When Sr$_{3}$ZrNb$_{2}$O$_{9}$ in P$\bar{3}$m1 is calculated with PBE, the unit-cell volume (15 atoms) is 206.4 Å³ and the volume per atom is 13.76 Å³.
We ran HSE06 on CuNb3O8 in P21/c and found that its unit-cell volume is 564.0 Å³ and its number of atoms in the cell is 48.
We ran r2SCAN+D4 on B1 cadmium oxide and found that its unit-cell volume (Z = 4) is 103.3 Å³ and its volume per atom is 12.91 Å³.
We ran LDA on TiTaAl$_{4}$ in Amm2 and found that its unit-cell volume is 182.8 Å³, its number of formula units Z is 2 and its volume per atom is 15.24 Å³.
When TiPtCu2 in P21/m is calculated with r²SCAN, the unit-cell volume (8 atoms) is 110.4 Å³.
When In$_{3}$Ga$_{3}$SeS$_{2}$Te$_{3}$ in P1 is calculated with MACE-MPA-0+D3(BJ) (machine-learned potential), the unit-cell volume is 327.7 Å³ and the number of atoms in the cell is 12.
We ran r²SCAN on Ag$_{2}$ZnAsSe$_{4}$ in I$\bar{4}$ and found that its unit-cell volume is 409.5 Å³ and its number of atoms in the cell is 16.
When BaBi2Ta2O9 in I4/mmm is calculated with r²SCAN, the unit-cell volume (Z = 2) is 383.9 Å³.
When Nb$_{2}$W$_{5}$ in R$\bar{3}$m is calculated with r²SCAN, the unit-cell volume (hexagonal axes, Z = 3) is 343.9 Å³ and the volume per atom is 16.38 Å³.
When Cs4Cu3NiAs4 in P1 is calculated with r²SCAN, the unit-cell volume is 374.2 Å³ and the number of formula units Z is 1.
We ran PBEsol on Y$_{2}$Hf$_{3}$N$_{4}$ in P$\bar{3}$m1 and found that its unit-cell volume (9 atoms) is 124.4 Å³.
We ran r²SCAN on Na$_{2}$Se$_{2}$ (sodium diselenide) in P6$_{3}$/mmc and found that its unit-cell volume (8 atoms) is 202.2 Å³ and its volume per atom is 25.27 Å³.
We ran r²SCAN on Hf12Re3Os6Ag5 in Cmmm and found that its unit-cell volume is 915.2 Å³ and its number of atoms in the cell is 52.
We ran PBE on Ni$_{6}$Cd$_{2}$B in Fm$\bar{3}$m and found that its unit-cell volume is 439.6 Å³ and its number of atoms in the cell is 36.
We ran r2SCAN+rVV10 on C$_{14}$H$_{12}$CdO$_{8}$S in P2/c and found that its unit-cell volume (Z = 2) is 722.9 Å³.
We ran r²SCAN on Mg6STeSe4 in C2/m, No. 12 and found that its unit-cell volume is 501.3 Å³ and its number of atoms in the cell is 24.